{"formula": "cubic NbC(100) deposited on monoclinic NbSb2(20-1)", "xc": "r2SCAN+rVV10", "work of separation [J/m²]": 1.16, "shortest distance across [Å]": 2.05, "contact potential [eV]": -1.04}
{"formula": "orthorhombic ZrPtGe(001) deposited on hexagonal WC(10-10)", "xc": "r2SCAN+rVV10", "work of separation [J/m²]": 3.54, "shortest distance across [Å]": 2.01, "contact potential [eV]": -0.957}
{"formula": "orthorhombic SrBi2Ta2O9(100) deposited on tetragonal AgAuF4(100)", "xc": "r2SCAN+rVV10", "work of separation [J/m²]": 1.11, "shortest distance across [Å]": 2.36, "interface dipole [eV]": 0.20}
{"formula": "cubic Ag2O(110) deposited on rhombohedral AlF3(10-14)", "xc": "r2SCAN+rVV10", "work of separation [J/m²]": 0.25, "shortest distance across [Å]": 2.75, "interface dipole [eV]": 0.21}